DFT results

| Compound | Symmetry | Theory | Mean-field critical temperature [K] | Curie–Weiss θ [K] | Magnon energy bandwidth [meV] |
|---|---|---|---|---|---|
| rhombohedral K₃Mn₂O₈ (potassium manganese oxide) | R3̄m | r²SCAN | 119 | 119 | 207 |